Within r²SCAN, V2AlC MAX phase (P63/mmc) (+4.5% uniaxial strain along [1-100]) is found to have a frequency of the lowest Γ-point optical mode (negative values denote imaginary frequencies) of 110.2 cm-1.
Within GGA-PBEsol, InAl₂NP₂ (Imm2) (P = 8 GPa) is found to have a frequency of the lowest Γ-point optical mode (negative values denote imaginary frequencies) of 122.4 cm-1, a direction-averaged lattice contribution to the thermal conductivity at 300 K of 27.95 W m⁻¹ K⁻¹ and an isotropic average of the lattice thermal conductivity tensor at 300 K in the absence of isotopic disorder of 28.01 W m⁻¹ K⁻¹.
Within GGA-PBEsol, Si₃Se₄ (Pbam) (+1.6% uniaxial strain parallel to [010]) (remark: doubtful: it relaxed to a cell whose proportions differ from the given one's by over 8%) is found to have a frequency of the lowest Γ-point optical mode (negative values denote imaginary frequencies) of 43.03 cm-1.
Within SevenNet-l3i5 (machine-learned potential), eta-AuSn₄ (Ccce) is found to have a frequency of the lowest Γ-point optical mode (negative values denote imaginary frequencies) of 22.24 cm-1.